Calculated properties

zinc metasilicate (space group No. 60) was studied in DFT-r2SCAN, where its unit cell volume equals 448.8 Å³, its number of atoms in the cell equals 40 and its volume per atom equals 11.22 Å³.

Within vdW-DF2, NaPt2Se3 (space group R-3m) is found to have a unit cell volume (hexagonal axes) of 911.0 Å³ and a number of atoms in the cell of 36.

Within DFT-r2SCAN, Zn4Ni4Sr3 (space group No. 71) is found to have a unit cell volume (22 atoms) of 415.6 Å³.

Li2SbNbO6 (space group No. 148) was studied in DFT-PBEsol, where its unit cell volume (hexagonal axes, Z = 3) equals 316.0 Å³ and its volume per atom equals 10.53 Å³.

Within SevenNet-0 (machine-learned potential), Co2CuAu3In6 (space group P2/m) is found to have a unit cell volume (Z = 1) of 249.0 Å³.

Within DFT-r2SCAN, HfBa6O8 (space group No. 225) is found to have a unit cell volume of 1243 Å³ and a number of atoms in the cell of 60.

La2CuAuZn4Ge2 (space group Amm2) was studied in r²SCAN+D3(BJ), where its unit cell volume (20 atoms) equals 381.6 Å³.

Within rVV10, C14H24N2NiO15P4 (space group C2/c) is found to have a unit cell volume of 2254 Å³ and a number of atoms in the cell of 240.

Within DFT-r2SCAN, Cd2SO (space group No. 115) is found to have a unit cell volume of 81.93 Å³ and a number of formula units Z of 1.

Pt3Co3ReMn2V3 (space group No. 2) was studied in DFT-PBEsol (remark: doubtful), where its unit cell volume equals 149.6 Å³ and its number of atoms in the cell equals 12.

sodium hexahydroxogermanate (space group No. 148) was studied in r²SCAN+rVV10, where its unit cell volume (hexagonal axes, 45 atoms) equals 373.0 Å³.

Within DFT-r2SCAN, TcAl2 (space group Fddd) is found to have a unit cell volume (Z = 8) of 343.7 Å³.

Within DFT-r2SCAN, Be3P4O13 (space group P1) is found to have a unit cell volume (Z = 1) of 248.0 Å³ and a volume per atom of 12.40 Å³.

BaNa6I8 (space group No. 225) was studied in DFT-r2SCAN, where its unit cell volume (60 atoms) equals 2245 Å³.

Within MACE-MPA-0+D3(BJ) (machine-learned potential), rhombohedral Bi2Se3 (space group R-3m) is found to have a unit cell volume (hexagonal axes) of 424.3 Å³, a number of formula units Z of 3 and a volume per atom of 28.29 Å³.

In5As4Sb (space group Imm2) was studied in PET-OMAD-S (machine-learned potential), where its unit cell volume equals 588.7 Å³ and its number of formula units Z equals 2.